Simulation summary

- BaCoO2 in P3121, at 300 K: r2SCAN+U frequency below which heat is carried (50%) 40 cm-1, frequency below which heat is carried (90%) 97 cm-1
- Sc4AsSe3 in Cmmm: r2SCAN nearest neighbours (Sc–As) 2.65 Å, nearest neighbours (Sc–Se) 2.74 Å